Simulation summary

Crystal & Space group & Theory & Magnetic moment [μB/formula unit] \\
\hline
Cu$_2$Rb$_3$F$_6$ & I4/mmm, tetragonal & r²SCAN & 1.00 \\
AlZn$_3$Se$_4$ & P$\bar{4}$3m, cubic & r²SCAN & 0.00 \\
B$_2$H$_2$F$_8$ & C2/m, monoclinic & r2SCAN+rVV10 & 0.00 \\
SnTiFe$_2$ & P4/mmm, tetragonal & r²SCAN & 4.2 \\